rhombohedral CsTeF₇ (R3, no. 146) | r²SCAN | unit cell volume (hexagonal axes, Z = 3) 458.5 Å³
orthorhombic Ta₃Mo (Cmmm, no. 65) | PET-OMAD-S (machine-learned potential) | unit cell volume 271.8 Å³ | number of formula units Z 4 | volume per atom 16.99 Å³
Sc3AlIn2N6 (P31m) | GGA-PBEsol | unit cell volume 165.4 Å³ | number of atoms in the cell 12
orthorhombic Tl₂Cu₂GeTe₄ (Fmm2, no. 42) | HSE | unit cell volume (36 atoms) 1024 Å³
InScO3 (P3m1) | GGA-PBE | unit cell volume (5 atoms) 60.63 Å³ | volume per atom 12.13 Å³
cubic Ga₄As₃P (P4̄3m, no. 215) | PBEsol+D3(BJ) | unit cell volume 174.4 Å³ | number of formula units Z 1 | volume per atom 21.80 Å³
orthorhombic Ag₂UO₄ (Cmmm, no. 65) | MS-PBEl | unit cell volume 240.5 Å³ | number of atoms in the cell 14 | volume per atom 17.18 Å³
hexagonal EuZnSi (P6₃/mmc, no. 194) | GGA-PBEsol | unit cell volume (Z = 2) 124.2 Å³
BaFeRhO6 (P312) | DFT-LDA | unit cell volume 120.1 Å³ | number of formula units Z 1 | volume per atom 13.35 Å³
rhombohedral Ag₂PbHgCl₆ (R3, no. 146) | r2SCAN+rVV10 | unit cell volume (hexagonal axes) 771.0 Å³ | number of formula units Z 3 | volume per atom 25.70 Å³
hexagonal Zr₃Rh₂PdIn₃ (P6̄2m, no. 189) | SevenNet-l3i5 (machine-learned potential) | unit cell volume (9 atoms) 174.5 Å³
rhombohedral ScInS₂ (R3m, no. 160) | SevenNet-l3i5 (machine-learned potential) | unit cell volume (hexagonal axes, Z = 3) 272.0 Å³
tetragonal KInO₂ (I4̄2d, no. 122) | r²SCAN | unit cell volume 285.9 Å³ | number of atoms in the cell 16 | volume per atom 17.87 Å³
W2Mo8Cr (C2/m) | MACE-MPA-0 (machine-learned potential) | unit cell volume 339.6 Å³ | number of atoms in the cell 22
CoPt (Pmma) | GGA-PBEsol | unit cell volume 51.82 Å³ | number of atoms in the cell 4
trigonal Cd₂HgS₂Se (P3m1, no. 156) | PET-OMat-S (machine-learned potential) | unit cell volume 165.9 Å³ | number of atoms in the cell 6
tetragonal Nb₂IrPt₅ (I4/mmm, no. 139) | MACE-MPA-0 (machine-learned potential) | unit cell volume 252.4 Å³ | number of atoms in the cell 16 | volume per atom 15.78 Å³
blue gold (AuIn₂) | PET-MAD-S 1.6 (machine-learned potential) | unit cell volume (Z = 4) 284.1 Å³ | volume per atom 23.68 Å³
trigonal Ga₃PAs₂ (P3m1, no. 156) | GGA-PBE | unit cell volume (Z = 2) 272.8 Å³ | volume per atom 22.73 Å³
Zn2ScTe4 (C2/m) | r2SCAN+rVV10 | unit cell volume (14 atoms) 409.4 Å³ | volume per atom 29.24 Å³
inverse Heusler Fe₂CoGa | MS2 | unit cell volume (16 atoms) 183.2 Å³
triclinic Cu₁₅B₁₆HSe₃₁S (P1, no. 1) | r2SCANh | unit cell volume (Z = 1) 1071 Å³
tetragonal Nb₂Co (I4/mcm, no. 140) | GGA-PBEsol | unit cell volume (Z = 4) 180.8 Å³ | volume per atom 15.07 Å³
tetragonal CdHfN₂ (I4₁/amd, no. 141) | GGA-PBEsol | unit cell volume 200.1 Å³ | number of formula units Z 4
trigonal SiSn (P3m1, no. 156) | GGA-PBE | unit cell volume 167.0 Å³ | number of formula units Z 3
BaZrAs2 (P63/mmc) | GGA-PBEsol | unit cell volume 206.1 Å³ | number of atoms in the cell 8
monoclinic NbVW₂ (C2/m, no. 12) | GGA-PBEsol | unit cell volume 496.8 Å³ | number of atoms in the cell 32 | volume per atom 15.52 Å³
monoclinic Pb₂MnVO₆ (Cm, no. 8) | r2SCAN+U+rVV10 | unit cell volume (Z = 2) 245.0 Å³
monoclinic TaI₃Br (C2/m, no. 12) | r2SCAN+rVV10 | unit cell volume (40 atoms) 1389 Å³ | volume per atom 34.72 Å³
rhombohedral Fr₂CdZn₃F₁₂ (R3̄m, no. 166) | r²SCAN | unit cell volume (hexagonal axes) 879.1 Å³ | number of formula units Z 3 | volume per atom 16.28 Å³
LiMn2FeO4 (I-42m) | r²SCAN | unit cell volume 189.1 Å³ | number of atoms in the cell 16 | volume per atom 11.82 Å³
AsIF3 (Pc) | r2SCAN+rVV10 | unit cell volume (Z = 2) 211.9 Å³